Simulation summary

compound	space group	theory	result
BaCa₂Pb₃S₆	C2/m	MACE-MPA-0+D3(BJ) (machine-learned potential)	volume of the unit cell (Z = 2) 624.7 Å³; volume per atom 26.03 Å³
HfZr₅C₆	P6/mmm	PBEsol	volume of the unit cell 158.1 Å³; number of atoms in the cell 12
BeAl₂SnN₄	Pmc2₁	HSEsol	unit cell volume (32 atoms) 335.7 Å³
Sr₂NiGa₅Si	Cmcm	r2SCAN	cell volume V (36 atoms) 719.6 Å³
SrCu₂GeP	I4mm	LDA	conventional cell volume (Z = 2) 164.7 Å³
RuSi₂	Fm-3m	r2SCAN	unit cell volume (12 atoms) 178.8 Å³
AgAlO2	Pna21	SevenNet-0 (machine-learned potential)	volume of the conventional unit cell (Z = 4) 211.1 Å³; volume per atom 13.19 Å³
Pb2CaNP	P4/mmm	BEEF-vdW	unit cell volume (5 atoms) 120.3 Å³